Computed values

CaCuIn2 (Cmcm)
functional: DFT (r2SCAN)
nearest neighbours (Cu–In): 2.70 Å
nearest neighbours (Ca–Cu): 3.05 Å

LiCa$_2$CeSeS$_3$ (Amm2, #38)
functional: DFT (r2SCAN)
volume: 23.7 Å³ per atom